Task: estimate the DFT (r2SCAN) result for AmB2O4Cl [P-1].
Answer: magnitude of m_s(Am) with SOC 5.30 Bohr magnetons and total spin magnetization with SOC 5.82 μB per formula unit

Q: What does DFT (r2SCAN) give for the Ni-Pt compound NiPt [C2/m]?
A: The magnitude of m_s(Ni) with SOC is 0.92 Bohr magnetons, the magnitude of m_s(Pt) with SOC is 0.36 Bohr magnetons and the total spin magnetization with SOC is 1.20 μB per formula unit.

Task: estimate the DFT (r2SCAN) result for the Hf-Zr-Ti compound HfZr14Ti [Amm2].
Answer: magnitude of m_s(Ti) with SOC 0.89 Bohr magnetons and total spin magnetization with SOC 0.92 μB per formula unit

Task: estimate the r2SCAN+rVV10 result for rubidium plutonium zirconium selenide (Rb3Pu2ZrSe6) [C2/m].
Answer: magnitude of m_s(Pu) with SOC 4.79 Bohr magnetons, magnitude of m_s(Zr) with SOC 0.30 Bohr magnetons and total spin magnetization with SOC 10.68 μB per formula unit

Q: What does r2SCAN+rVV10 give for HgNb2Te4 [P3m1]?
A: The magnitude of m_s(Nb) with SOC is 0.57 Bohr magnetons.

Task: estimate the DFT (r2SCAN) result for Ca3PaN4 [P2/c].
Answer: magnitude of m_s(N) with SOC 0.16 Bohr magnetons and total spin magnetization with SOC 0.88 μB per formula unit

Task: estimate the r2SCAN+U result for Sr2FeSbO6 [P-1].
Answer: magnitude of m_s(Fe) with SOC 4.01 Bohr magnetons

Task: estimate the r2SCAN+rVV10 result for rubidium sodium uranium sulfide (Rb3NaU2S6) [C2/m].
Answer: magnitude of m_s(U) with SOC 1.80 Bohr magnetons and total spin magnetization with SOC 3.76 μB per formula unit

Q: What does r2SCAN+U give for Ca2MnPuO6 [R-3]?
A: The magnitude of m_s(Mn) with SOC is 2.80 Bohr magnetons, the magnitude of m_s(Pu) with SOC is 3.29 Bohr magnetons and the total spin magnetization with SOC is 6.83 μB per formula unit.

Task: estimate the DFT (r2SCAN) result for the Mn-Pd-Bi compound Mn2Pd8Bi [C2/m].
Answer: magnitude of m_s(Mn) with SOC 4.15 Bohr magnetons

Task: estimate the DFT (r2SCAN) result for the Ta-Co-Au compound TaCo2Au [P4/mmm].
Answer: magnitude of m_s(Co) with SOC 1.38 Bohr magnetons

Q: What does r2SCAN+U give for potassium plutonium niobium oxide (K3PuNb2O9) [P-3m1]?
A: The magnitude of m_s(Pu) with SOC is 2.53 Bohr magnetons.

Q: What does DFT (r2SCAN) give for CaNiPuS3 [Cmcm]?
A: The magnitude of m_s(Ni) with SOC is 0.63 Bohr magnetons, the magnitude of m_s(Pu) with SOC is 4.27 Bohr magnetons and the total spin magnetization with SOC is 3.86 μB per formula unit.

Q: What does DFT (r2SCAN) give for lithium neptunium tin selenide (Li2NpSnSe4) [P2/m]?
A: The magnitude of m_s(Np) with SOC is 2.96 Bohr magnetons.

Task: estimate the r2SCAN+rVV10 result for HgReF6 [P-1].
Answer: magnitude of m_s(Hg) with SOC 0.22 Bohr magnetons, magnitude of m_s(Re) with SOC 0.68 Bohr magnetons and total spin magnetization with SOC 0.95 μB per formula unit

Task: estimate the r2SCAN+rVV10 result for rubidium lanthanum neptunium sulfide (Rb2La2NpS6) [C2/m].
Answer: magnitude of m_s(Np) with SOC 2.78 Bohr magnetons and total spin magnetization with SOC 2.87 μB per formula unit

Task: estimate the r2SCAN+U result for Rb2UCl5F [Cm].
Answer: magnitude of m_s(U) with SOC 1.51 Bohr magnetons and total spin magnetization with SOC 1.89 μB per formula unit

Task: estimate the r2SCAN+rVV10 result for Li2PbNpCl8 [P-1].
Answer: magnitude of m_s(Np) with SOC 2.71 Bohr magnetons and total spin magnetization with SOC 2.87 μB per formula unit

Q: What does DFT (r2SCAN) give for LaAl2CmO6 [Imm2]?
A: The size of the spin moment μ_S per curium atom with spin-orbit interaction included is 6.29 Bohr magnetons and the total spin magnetization with SOC is 6.83 μB per formula unit.

Task: estimate the DFT (r2SCAN) result for the Li-Gd-Au-In compound LiGdAuIn [F-43m].
Answer: magnitude of m_s(Gd) with SOC 7.10 Bohr magnetons

Task: estimate the r2SCAN+rVV10 result for calcium gallium neptunium chloride (CaGaNpCl6) [P-31c].
Answer: magnitude of m_s(Np) with SOC 3.55 Bohr magnetons and total spin magnetization with SOC 3.87 μB per formula unit

Q: What does r2SCAN+U give for MgMnSnO4 [Imma]?
A: The magnitude of m_s(Mn) with SOC is 4.23 Bohr magnetons.

Task: estimate the DFT (r2SCAN) result for NiPd6Pt [P4/mmm].
Answer: magnitude of m_s(Ni) with SOC 1.14 Bohr magnetons, magnitude of m_s(Pt) with SOC 0.25 Bohr magnetons and total spin magnetization with SOC 3.05 μB per formula unit

Q: What does r2SCAN+U give for chromium tin oxide (CrSnO2) [R-3m]?
A: The magnitude of m_s(Cr) with SOC is 2.51 Bohr magnetons and the total spin magnetization with SOC is 2.98 μB per formula unit.

Q: What does DFT (r2SCAN) give for the Ni-Rh-Ir compound NiRh3Ir12 [P4/mmm]?
A: The magnitude of m_s(Ni) with SOC is 0.79 Bohr magnetons and the total spin magnetization with SOC is 1.86 μB per formula unit.

Task: estimate the r2SCAN+rVV10 result for CsNpSe3 [Pm-3m].
Answer: magnitude of m_s(Np) with SOC 2.48 Bohr magnetons and total spin magnetization with SOC 1.90 μB per formula unit

Q: What does r2SCAN+rVV10 give for rubidium lanthanum neptunium telluride (Rb2LaNpTe4) [P2/m]?
A: The magnitude of m_s(Np) with SOC is 3.71 Bohr magnetons.

Q: What does r2SCAN+U+rVV10 give for thallium plutonium titanium chloride (TlPuTiCl6) [C2/c]?
A: The magnitude of m_s(Pu) with SOC is 4.61 Bohr magnetons, the magnitude of m_s(Ti) with SOC is 1.50 Bohr magnetons and the total spin magnetization with SOC is 6.85 μB per formula unit.

Task: estimate the DFT (r2SCAN) result for barium cobalt uranium sulfide (BaCoUS3) [Cmcm].
Answer: magnitude of m_s(Co) with SOC 1.63 Bohr magnetons, magnitude of m_s(U) with SOC 2.08 Bohr magnetons and total spin magnetization with SOC 0.89 μB per formula unit

Task: estimate the DFT (r2SCAN) result for potassium beryllium uranium sulfide (KBeUS4) [P21/m].
Answer: magnitude of m_s(U) with SOC 1.09 Bohr magnetons

Task: estimate the r2SCAN+U result for iron tantalum oxide (FeTaO4) [Cmmm].
Answer: magnitude of m_s(Fe) with SOC 4.03 Bohr magnetons

Task: estimate the r2SCAN+rVV10 result for Rb2PaNpTe4 [P2/m].
Answer: magnitude of m_s(Pa) with SOC 1.35 Bohr magnetons, magnitude of m_s(Np) with SOC 3.78 Bohr magnetons and total spin magnetization with SOC 5.80 μB per formula unit